Simulation summary

| Crystal | Space group | Theory | Remark | Result |
|---|---|---|---|---|
| WMoNiP3 | C2/m, monoclinic | r²SCAN | - | C46 -28.6 GPa |
| BaMg5Sb4 | P-3m1 | r2SCAN+rVV10 | - | C11 74.7 GPa; C12 36.6 GPa; C13 22.8 GPa; C33 81.7 GPa; C44 19.0 GPa; C14 -4.6 GPa |
| Sc3Co2Ga | P4/mmm, tetragonal | r²SCAN | - | C11 170 GPa; C12 57.1 GPa; C13 59.5 GPa; C33 164 GPa; C44 72.5 GPa; C66 76.7 GPa |
| Hf4Fe3Ir | Pmmm, orthorhombic | r²SCAN | - | C44 102 GPa; C55 69.9 GPa; C66 70.3 GPa |
| Sr2Mg3Ir2 | C2/m | r²SCAN | - | C44 45.3 GPa; C55 20.9 GPa; C66 30.7 GPa; C15 1.1 GPa; C25 8.9 GPa; C35 6.6 GPa |
| MgTi2 | Cmcm | r²SCAN | - | C11 180 GPa; C12 40.3 GPa; C13 24.6 GPa; C22 133 GPa; C23 38.6 GPa; C33 179 GPa |
| Sr6CaSn(BO3)6 | R-3, rhombohedral | r²SCAN | - | C11 122 GPa; C12 39.1 GPa; C13 59.8 GPa; C33 181 GPa; C44 47.0 GPa; C14 -1.3 GPa |
| CuH10C10P2O2I | C2, monoclinic | r2SCAN+rVV10 and r2SCAN | - | C46 -1.9 GPa |
| Sr2NiF8 | C2/m, monoclinic | r2SCAN+U | elastically unstable | C11 131 GPa; C12 15.3 GPa; C13 61.3 GPa; C22 103 GPa; C23 24.2 GPa; C33 129 GPa |
| Ca2HfSnO6 | P2_1/c, monoclinic | r²SCAN | - | C44 101 GPa; C55 86.6 GPa; C66 101 GPa; C15 1.3 GPa; C25 1.2 GPa; C35 -0.8 GPa |
| RuRh2IrGa4 | R-3m, rhombohedral | r²SCAN | - | C11 354 GPa; C12 160 GPa; C13 164 GPa; C33 349 GPa; C44 101 GPa; C14 5.4 GPa |
| Sc3Pd2PtGa3 | P-62m, hexagonal | r²SCAN | - | C11 199 GPa; C12 95.6 GPa; C13 107 GPa; C33 125 GPa; C44 42.6 GPa |